crystal & symmetry & functional & result \\
\hline
Be$_{11}$SrSe$_{12}$ & P-31m & HSE & unit cell volume (Z = 1) 397.2 Å³; volume per atom 16.55 Å³ \\
Sc$_3$LaO$_6$ & P2$_1$2$_1$2$_1$ & r²SCAN & unit cell volume 1030 Å³; number of atoms in the cell 80 \\
GaTl$_2$LiI$_4$ & P2/m & r²SCAN+rVV10 & unit cell volume (8 atoms) 288.6 Å³ \\
Zn$_6$RuSr$_2$ & P-3m1 & r²SCAN & unit cell volume (9 atoms) 178.7 Å³ \\
Ni$_{12}$WMg$_3$ & P4/mmm & GGA-PBEsol & unit cell volume (16 atoms) 185.3 Å³ \\
TbScO3 & Pnma & optB88-vdW & unit cell volume (20 atoms) 248.4 Å³ \\
Au$_2$AgCa$_3$PSb$_2$ & Pm & PET-OMat-S (machine-learned potential) & unit cell volume 210.1 Å³; number of formula units Z 1; volume per atom 23.35 Å³ \\
Sn$_4$Au$_4$Zr$_2$Hf & I-42m & r²SCAN & unit cell volume 532.6 Å³; number of atoms in the cell 22 \\
AuAgCl$_6$ & C2/m & r²SCAN+rVV10 & unit cell volume (16 atoms) 428.8 Å³; volume per atom 26.80 Å³ \\
Ta$_3$Zr$_3$Si$_2$Ge & P-62m & GGA-PBEsol & unit cell volume 159.7 Å³; number of formula units Z 1 \\
MgZn3S4 & P-43m & r²SCAN & unit cell volume 162.4 Å³; number of formula units Z 1 \\
WCdMg$_3$O$_6$ & R3m & GGA-PBEsol & unit cell volume (hexagonal axes) 416.2 Å³; number of atoms in the cell 33 \\
AlIrS3 & R3c & r²SCAN & unit cell volume (hexagonal axes, Z = 6) 503.7 Å³; volume per atom 16.79 Å³ \\
cesium hexaiodostannate double perovskite & - & PET-OMAD-S+D3(BJ) (machine-learned potential) & unit cell volume (36 atoms) 1407 Å³ \\
ordered In$_3$Se$_{1.5}$S$_{0.5}$ & Pm & PET-OMAD-S (machine-learned potential) & unit cell volume 251.9 Å³; number of atoms in the cell 10 \\
AgY$_4$Li$_3$Se$_8$ & R-3m & r²SCAN & unit cell volume (hexagonal axes) 1130 Å³; number of formula units Z 3 \\
Ga$_3$InB$_4$Se$_8$ & P3m1 & r²SCAN+D3(BJ) & unit cell volume 327.3 Å³; number of formula units Z 1; volume per atom 20.46 Å³ \\
Tl2MoO4 & Fd-3m & r²SCAN & unit cell volume (56 atoms) 1066 Å³ \\
PbLi$_2$Na$_2$Sb$_2$ & R-3m & PET-MAD-S 1.6+D3(BJ) (machine-learned potential) & unit cell volume (hexagonal axes) 521.4 Å³; number of atoms in the cell 21; volume per atom 24.83 Å³ \\
Hf6Ni16Ge7 & Fm-3m & r²SCAN & unit cell volume 1522 Å³; number of formula units Z 4 \\
Sn$_3$In$_3$Ir$_4$ & P2/m & HISS & unit cell volume 189.9 Å³; number of atoms in the cell 10; volume per atom 18.99 Å³ \\
Rh$_2$NbMg & P4/mmm & r²SCAN & unit cell volume (Z = 1) 61.68 Å³ \\
WMnAl$_2$O$_8$ & Cmmm & r²SCAN+rVV10 & unit cell volume 228.8 Å³; number of atoms in the cell 24; volume per atom 9.534 Å³ \\
Ga2S3 & I41md & GGA-PBEsol & unit cell volume (Z = 4) 480.3 Å³ \\